Calculated properties

Fe4ScGe2 (space group P42/mnm, no. 136) by r²SCAN => mean Bader charge (Sc) 1.58 e, mean Bader charge (Fe) 0.06 e, mean Bader charge (Ge) -0.91 e
monoclinic HfO2, zirconium–lanthanum defect pair (Zr_Hf–La_Hf) by PBE0 => binding energy (positive if they attract) (La_Hf(0) + Zr_Hf(0) → La_Hf–Zr_Hf(0)) 0.02 eV, binding energy (positive if they attract) (La_Hf(-1) + Zr_Hf(0) → La_Hf–Zr_Hf(-1)) 0.02 eV